Compound & Space group & Theory & Real dielectric function ε$_{1}$(633 nm) & Absorptive part ε$_{2}$ of the complex permittivity for 633 nm light \\
\hline
AuBaPd$_{2}$ & R$\bar{3}$m & r2SCAN & 0.30 & 8.5 \\
Ni$_{3}$RhSb$_{4}$Sr$_{2}$ & P$\bar{4}$m2 & r2SCAN & -2.6 & 11 \\
CoSc$_{2}$Sn$_{6}$ & Cmmm & r2SCAN & 0.93 & 27 \\
CSn$_{2}$Ti$_{4}$ & I4/mmm & r2SCAN & 7.9 & 17 \\